First-principles data

formula; space group; theory; result
Nb3O7Cl; Pnma; r2SCAN meta-GGA; "conduction-band effective mass along c 0.43 m_0; effective mass of electrons along the crystallographic b axis 0.90 m_0; me* along a 2.5 m_0"
Li2YBiS4; P2/m; r2SCAN meta-GGA; "effective mass of electrons along the crystallographic b axis 0.22 m_0; conduction-band effective mass along c 0.49 m_0; effective electron mass along a* 16 m_0"
Hf15SiO32; P1; r2SCAN meta-GGA; "me* (8° from c*) 1.6 m_0; effective mass of electrons at an angle of 8° to [1−10] 3.2 m_0; effective mass of electrons at an angle of 11° to [110] 6.7 m_0"
Na2AuP; Cmcm; r2SCAN meta-GGA; "conduction-band effective mass along c 0.078 m_0; me* along a 0.51 m_0; effective mass of electrons along the crystallographic b axis 0.63 m_0"
Zn2P2S6; P-1; r2SCAN+rVV10; "effective electron mass along a direction 5° from [010] 0.55 m_0; electron effective mass m* along a direction tilted 25° from the reciprocal axis a* 0.87 m_0; me* (5° from c*) 2.0 m_0"
LiScTeS4; Imma; r2SCAN meta-GGA; "effective mass of electrons along the crystallographic b axis 0.18 m_0; conduction-band effective mass along c 0.57 m_0; me* along a 0.62 m_0"
Rb2(OH)Br; P21/m; r2SCAN+rVV10; "electron effective mass m* along a direction tilted 9° from the reciprocal axis a* 0.39 m_0; electron mass transverse to that direction 0.41 m_0"
Sr2CeS4; Pbam; r2SCAN+rVV10; conduction-band effective mass along c 23 m_0
Ba2CaTc2N6; C2/m; r2SCAN meta-GGA; "conduction-band effective mass along c 0.70 m_0; effective mass of electrons along the crystallographic b axis 1.4 m_0; effective electron mass along a* 13 m_0"
SmPaGe2O8; I-4m2; r2SCAN meta-GGA; conduction-band effective mass along c 15 m_0
LaO(O2); Cmcm; r2SCAN meta-GGA; "me* along a 2.8 m_0; conduction-band effective mass along c 5.9 m_0; effective mass of electrons along the crystallographic b axis 7.7 m_0"
AcBi2O4Br; P4/mmm; r2SCAN meta-GGA; "effective mass of conduction electrons within the a–b plane 0.23 m_0; conduction-band effective mass along c 0.69 m_0"
CaP2N4; Cc; r2SCAN meta-GGA; "electron effective mass m* along a direction tilted 12° from the reciprocal axis a* 0.63 m_0; effective mass of electrons along the crystallographic b axis 1.2 m_0; electron m* at 12° relative to the c axis 2.7 m_0"
Sr3Lu4O9; R3; r2SCAN meta-GGA; "effective mass of conduction electrons within the a–b plane 0.47 m_0; conduction-band effective mass along c 0.39 m_0"
Fe2TiO5; Cmcm; r2SCAN+U; "me* along a 7.0 m_0; conduction-band effective mass along c 15 m_0; effective mass of electrons along the crystallographic b axis 18 m_0"
AuIn2S3Cl; R-3m; r2SCAN meta-GGA; "effective mass of conduction electrons within the a–b plane 0.092 m_0; conduction-band effective mass along c 0.33 m_0"
C10H18N2O6Zn2; P21/c; r2SCAN+rVV10; "electron m* at 15° relative to the c axis 0.67 m_0; electron effective mass m* along a direction tilted 15° from the reciprocal axis a* 1.3 m_0; effective mass of electrons along the crystallographic b axis 6.9 m_0"
C14H18Cl2N2O2; P-1; r2SCAN+rVV10; "electron effective mass in a direction tilted 6 degrees from the a axis 2.0 m_0; effective electron mass along a direction 3° from [010] 4.2 m_0; me* (4° from c*) 14 m_0"
MnTe2S6; C2/m; r2SCAN+rVV10; "effective mass of electrons along the crystallographic b axis 0.98 m_0; effective mass of electrons at an angle of 12° to [101] 4.9 m_0; effective mass of electrons at an angle of 5° to [10−1] 11 m_0"
CaV4O4(PO4)4; P-1; r2SCAN+U; "effective mass of electrons at an angle of 10° to [110] 1.6 m_0; effective mass of electrons at an angle of 10° to [1−10] 3.1 m_0; me* (5° from c*) 31 m_0"
TlNpO2(CO3); P63/mmc; r2SCAN meta-GGA; effective mass of conduction electrons within the a–b plane 33 m_0
AgZnF5; P-1; r2SCAN meta-GGA; "effective mass of electrons at an angle of 20° to [11−1] 1.6 m_0; effective mass of electrons at an angle of 15° to [101] 4.5 m_0; effective mass of electrons at an angle of 21° to [011] 12 m_0"
N2S3O2; C2/c; r2SCAN+rVV10; "electron m* at 4° relative to the c axis 2.9 m_0; effective mass of electrons along the crystallographic b axis 4.0 m_0; electron effective mass m* along a direction tilted 4° from the reciprocal axis a* 7.1 m_0"
Al2Si2O5(OH)4; Cc; r2SCAN+rVV10; "effective mass of electrons at an angle of 32° to [10−1] 0.50 m_0; electron mass transverse to that direction 0.49 m_0"